First-principles data

Formula, Symmetry, Case, Theory, Remark, Result, experimental value
NbCu3Al2, P63/mmc, -, r²SCAN, -, density 6.824 g/cm³; average distance from each atom to its closest neighbor 2.495 angstrom; lattice constant a 4.116 angstrom; lattice parameter c 11.20 angstrom; avg. NN distance at the Nb site (14 neighbors) 2.809 angstrom, -
Sn₃Co₂Fe, Pmma, -, r²SCAN, -, density 8.37 g/cm³; energy relative to competing phases 141 meV per atom; cohesive energy 3.92 eV/atom; DOS(EF) 0.53 per eV per atom, -
amorphous Hf₀.₄₂La₀.₃₁Al₀.₁₅Zr₀.₁₂O₁.₇₇, -, -, r2SCAN+rVV10, a learned potential made the glass, density 7.14 g/cm³, -
Co3Ni4Ga5, Pmm2, -, r²SCAN, -, density 8.92 g/cm³; energy relative to competing phases 51 meV per atom; cohesive energy 4.18 eV/atom; DOS(EF) 0.47 per eV per atom, -
Sn₄CuAuPd₂, P312, -, r²SCAN, -, density 9.659 g/cm³; average distance from each atom to its closest neighbor 2.708 angstrom; lattice constant a 7.176 angstrom; lattice parameter c 10.97 angstrom, -
CuV, P4/nmm, -, r²SCAN, -, density 7.54 g/cm³; energy relative to competing phases 31 meV per atom; cohesive energy 4.25 eV/atom; DOS(EF) 0.68 per eV per atom, -
TlSrO₃, Pm-3m, -, r²SCAN, -, density 7.460 g/cm³; average distance from each atom to its closest neighbor 2.290 angstrom; lattice constant a 4.230 angstrom; avg. NN distance at the Sr site (12 neighbors) 2.991 angstrom, -
ScSiO₃, C2/m, -, r²SCAN, -, density 3.40 g/cm³; energy relative to competing phases 43 meV per atom; cohesive energy 6.72 eV/atom, -
ScAs₃S₆, P1, -, r2SCAN+rVV10, -, density 3.12 g/cm³; energy relative to competing phases 40 meV per atom; cohesive energy 3.83 eV/atom; DOS(EF) 0.08 per eV per atom, -
KAlSi3O8, P-1, -, r²SCAN, -, density 2.54 g/cm³; energy relative to competing phases -18 meV per atom; cohesive energy 6.21 eV/atom, "density = 2.6 g/cm³ (microcline, printed as specific gravity), cohesive energy = 5.8108 eV per atom (microcline, 298 K, thermochemical)"
amorphous Y₀.₅₃Hf₀.₄₇O₁.₇₃₅, -, -, r2SCAN+rVV10, a learned potential made the glass, density 7.107 g/cm³; E-modulus 126.365 GPa; avg. CN of cations 6.324; average distance between bonded atoms 2.206 angstrom; formation energy -3.799 eV/atom, -
Cd₄Te₂SeS, Pc, -, r2SCAN+rVV10, -, density 5.57 g/cm³; energy relative to competing phases 12 meV per atom; cohesive energy 2.64 eV/atom, -
amorphous Si74Al26 oxynitride with 8% N, -, -, r2SCAN+rVV10, a learned potential made the glass, density 2.39 g/cm³, -
amorphous Zn61Ga22In17 oxide, -, -, r2SCAN+rVV10, a learned potential made the glass, density 5.777 g/cm³; E-modulus 100.131 GPa; avg. CN of cations 4.467; average distance between bonded atoms 2.001 angstrom; formation energy -1.703 eV/atom, -
Pt₂Pd₃Y, P6/mmm, -, r²SCAN, -, density 12.39 g/cm³; energy relative to competing phases 72 meV per atom; cohesive energy 5.22 eV/atom; DOS(EF) 0.79 per eV per atom, -
MoO₂, P2₁/c, -, r2SCAN+rVV10, -, density 6.30 g/cm³; cohesive energy 5.95 eV/atom, "MoO2 (distorted rutile, P21/c): density = 6.47 g/cm³; MoO2 (monoclinic, P21/c): cohesive energy = 5.9898 eV per atom (0 K)"
TaK₂SbO₆, Fm-3m, -, r²SCAN, -, density 6.31 g/cm³; energy relative to competing phases 13 meV per atom; cohesive energy 5.27 eV/atom, -
Sc12Co6Sn, Im-3, -, r²SCAN, -, density 4.64 g/cm³; energy relative to competing phases 37 meV per atom; cohesive energy 4.47 eV/atom; DOS(EF) 0.41 per eV per atom, -
Zr₀.₆₇Cu₀.₃₃ glass, -, -, r²SCAN, a learned potential made the glass, density 7.029 g/cm³; mean coordination number (MCN) 12.23; average distance between bonded atoms 3.016 angstrom; formation energy -0.004 eV/atom, -
amorphous Ge5Te59Se36, -, -, r2SCAN+rVV10, a learned potential made the glass, density 5.233 g/cm³; mean coordination number (MCN) 2.28; average distance between bonded atoms 2.651 angstrom; formation energy 0.0648 eV/atom, -
ScSb₂InO₆, R3, -, PBEsol, -, density 5.623 g/cm³; average distance from each atom to its closest neighbor 2.035 angstrom; lattice constant a 5.849 angstrom; lattice parameter c 14.93 angstrom; mean interatomic distance between antimony and its 6 nearest neighbouring atoms 2.469 angstrom, -
GeTa2O7, P21/c, -, r2SCAN+rVV10, -, density 8.26 g/cm³; energy relative to competing phases 30 meV per atom; cohesive energy 6.80 eV/atom, -
SnPtEr, P-62m, -, r²SCAN, -, density 12.58 g/cm³; energy relative to competing phases -126 meV per atom; DOS(EF) 0.29 per eV per atom, -
Mn3Si, Fm-3m, -2.4% uniaxial strain along [001], PBEsol, doubtful, density 7.489 g/cm³; average distance from each atom to its closest neighbor 2.404 angstrom; minimum first-shell coordination distance d_min of Si 2.404 angstrom; d_max from Si to its first coordination shell 2.404 angstrom; mean transverse normal strain 0.883 %, "unstrained Mn3Si (low temperature form, Fm-3m): density = 6.71 g/cm³ (pycnometry)"